DFT results

Calculations on O_Sb in MgSrSbF in No. 129 (growth conditions giving the lowest defect formation energy) with r2SCAN with HSE06 band edges yield an energy of defect formation with the Fermi level at the gap centre of 1.31 eV.

Calculations on V_Se in HgCu2SiTe3Se in No. 8 (growth conditions giving the lowest defect formation energy) with r2SCAN+rVV10 with HSE06 band edges yield an energy of defect formation with the Fermi level at the gap centre of 1.57 eV.

Calculations on Yb_Li in BeLiP in No. 129 (growth conditions giving the lowest defect formation energy) with r2SCAN with HSE06 band edges yield an energy of defect formation with the Fermi level at the gap centre of 0.94 eV.

With r2SCAN with HSE06 band edges, we obtain for B_Ge in Ge5Si11 in No. 1 (1a position (0, 0, 0), optimal growth conditions for forming this defect) an energy of defect formation with the Fermi level at the gap centre of 0.68 eV.